tetragonal Cs$_{3}$Sr$_{2}$F$_{7}$ in I4/mmm, no. 139
functional: r2SCAN
electric field gradient V$_{zz}$ at Sr: -0.137 ×10²¹ V/m²
η of the EFG at Sr: 0.00
absolute value of the nuclear quadrupole coupling constant of strontium: 1.01 MHz
max. NQR freq. (Sr): 0.168 MHz

trigonal InAsSe$_{3}$ in P3m1, no. 156
functional: r²SCAN+rVV10
E$_{f}$: -0.38 eV per atom

α-quartz SiO2 in P3221, C on Si's site next to Ga on Si's site
functional: HSE06
remark: the host may rearrange around C_Si–Ga_Si(+1)
(0/+1) level relative to the valence band maximum: 0.45 eV
(0/+1) level's depth below the conduction band minimum: 7.33 eV

NbCrSi in P-62m, (10-10) surface, 5.7 Å film
functional: HSEsol
calculated energy band gap: 0.00 eV

cubic TiMn in Pm$\bar{3}$m, no. 221, NM calculation
functional: r2SCAN
E$_{f}$: -0.03 eV per atom

orthorhombic Y$_{2}$GeO$_{5}$ in Pnma, no. 62
functional: r2SCAN
energy above the hull (EAH): 0.0 meV/atom
cohesive energy of the solid: 6.47 eV per atom
mass per unit volume: 5.25 g/cm³
experiment: Y2GeO5 (phase not stated): density 4.83 g/cm³

MnP-type PdGe in Pnma, no. 62, (110) slab, 9.1 Å thick layer
functional: r²SCAN+SOC
work function φ: 4.49 eV

I41/a CaZnF4(112) on Pmn21 Ag3PS4(010)
functional: r²SCAN+rVV10 with HSE06 band edges
E$_{v}$(CaZnF$_{4}$) - E$_{v}$(Ag$_{3}$PS$_{4}$): -3.90 eV
E$_{c}$(CaZnF$_{4}$) - E$_{c}$(Ag$_{3}$PS$_{4}$): 1.62 eV

Fe4Pt in I4/m
functional: r2SCAN
remark: metallic, and in good metals electrons carry most of the heat
electronic contribution to the thermal conductivity (WF law, PBEsol, 300 K): 170 W m-1 K-1
bulk modulus divided by modulus of rigidity: 2.30
longitudinal sound velocity: 5.32 km s⁻¹
shear wave velocity: 2.79 km s⁻¹
average elastic wave velocity v$_{m}$: 3.12 km s⁻¹
Debye temperature T$_{D}$: 399 K
κ$_{min}$: 1.1 W m-1 K-1

P42/mnm RuO2(100) on P63/mmc Sc2O2S(0001)
functional: r²SCAN+rVV10 with HSE06 band edges
remark: this method failed a lab check: a barrier's change between two metals on one substrate
Φ$_{Bn}$: 2.24 eV
Φ$_{Bp}$: 1.00 eV

trigonal NiCuBi$_{2}$ in P$\bar{3}$m1, no. 164
functional: r2SCAN
average volume of nickel atoms by Bader partitioning: 14.1 Å³
average volume of copper atoms by Bader partitioning: 14.7 Å³
average volume of bismuth atoms by Bader partitioning: 26.2 Å³

cubic TaNiGa in F$\bar{4}$3m, no. 216, (331) slab, NM calculation
functional: r2SCAN
remark: may be polar
E$_{surf}$: 2.66 J/m²